Computed values

Within r²SCAN+U, with HSE06's ε∞, Cu7Na14O28Sn2Ti5 (C2/m, no. 12) is found to have a static dielectric constant ε0 of 18.6.
Within HSE06, C on O's site in corundum-type In2O3 (R-3c) (remark: further charges may be stable) is found to have a trap level Et − Ev (1+/1−) of 2.67 eV and a trap depth Ec − Et (1+/1−) of 0.07 eV.
Within r2SCAN, GeInP (Cm, no. 8) (remark: without LO-TO splitting) is found to have a highest optical phonon frequency at Γ of 298 cm^-1.
C5H9NO4 (Ibam) was studied in r²SCAN+rVV10, where its energy above the hull (EAH) equals 127 meV/atom, its cohesive energy equals 4.58 eV/atom and its volumetric mass density equals 1.47 g cm⁻³.
A (102)-oriented surface of GeZnZr (Pnma, no. 62) was studied in r2SCAN, where its surface energy per unit area equals 1.44 J/m^2.
Within r2SCAN, Mo3ScW2 (P4/mmm, no. 123) is found to have an enthalpy of formation of 0.08 eV/atom.
Mn2RuAl (F-43m) was studied in r2SCAN, where its enthalpy of formation equals -0.39 eV/atom.
PbSn5Te6 (C2/m) was studied in PET-OMAD-S (machine-learned potential), where its G_VRH equals 22.24 GPa, its Young's modulus (Voigt–Reuss–Hill average) equals 57.22 GPa, its VRH Poisson's ratio equals 0.287, its speed of sound (longitudinal, polycrystalline) equals 3.281 km/s, its polycrystalline shear wave velocity equals 1.794 km/s and its Debye temperature ΘD from the average sound velocity equals 188.9 K.
Within r²SCAN with spin–orbit coupling, Te (R-3) (remark: The undoped crystal's own electrons and holes change the coefficient by 10 μV/K or more up to 10¹⁸ per cm³ at 600 K and up to 10²⁰ at 900 K, and the second set's often at heavier doping and lower temperature too. Those values hang on the gap, and on giving electrons and holes the same relaxation time. r2SCAN usually makes a gap too narrow. HSE06 gives these bands a gap of 0.77 eV) is found to have a conductivity-to-relaxation-time ratio (undoped, a direction, 300 K) of 0.00022 ×10¹⁸ per Ω m s, a conductivity-to-relaxation-time ratio (undoped, a direction, 600 K) of 0.16 ×10¹⁸ per Ω m s, a conductivity-to-relaxation-time ratio (undoped, a direction, 900 K) of 1.9 ×10¹⁸ per Ω m s, a σcc/τ at zero doping and T = 300 K of 7.7e-05 ×10¹⁸ per Ω m s, a σcc/τ at zero doping and T = 600 K of 0.061 ×10¹⁸ per Ω m s and a σcc/τ at zero doping and T = 900 K of 0.72 ×10¹⁸ per Ω m s.
AuLa2Te5Y (Cmc21, no. 36) was studied in r²SCAN+rVV10, where its me* (DOS) equals 0.47 m0, its effective conduction band density of states (300 K) equals 8e+18 per cm³, its energy of the next conduction band above the lowest one equals 0.30 eV, its effective mass of a hole (m*h) equals 0.28 m0, its effective hole mass for density of states calculations equals 0.39 m0 and its VB effective density of states at 300 K equals 6.1e+18 per cm³.
Within r2SCAN, C1b MnPtSn (remark: metallic, and in good metals electrons carry most of the heat) is found to have a Wiedemann–Franz estimate of the electron thermal conductivity in PBEsol at 300 K of 76 W/(m·K), a K/G of 3.76, a speed of longitudinal sound waves of 3.90 km/s, a S-wave velocity VS of 1.73 km/s, a Debye velocity of 1.95 km/s, a Debye temperature θD of 214 K and a κph,min of 0.56 W/(m·K).
In3Te4 (R-3m, no. 166) was studied in r²SCAN+rVV10, where its volume equals 31.0 Å^3/atom.
GaMn3Ni4 (I4/mmm, no. 139) was studied in r2SCAN, where its average Mn Bader charge equals 0.61 e, its average Ni Bader charge equals -0.51 e and its average Ga Bader charge equals 0.20 e.
Within r2SCAN, CaF3In (R3m, no. 160) is found to have a cv at 298 K of 0.537 kJ/(kg K).
OsPZr (Pnma, no. 62) was studied in r2SCAN, where its dNN(Os–P) equals 2.41 Å and its dNN(Zr–P) equals 2.76 Å.
Within HSE06 with spin–orbit coupling, conduction-band electrons in CuInMg2Se4 (Cm, no. 8) is found to have a thermopower S with 1e+18 carriers/cm³ at 600 K of -346 μV K⁻¹, a thermopower S with 1e+19 carriers/cm³ at 600 K of -166 μV K⁻¹ and a thermopower S with 1e+20 carriers/cm³ at 600 K of -55 μV K⁻¹.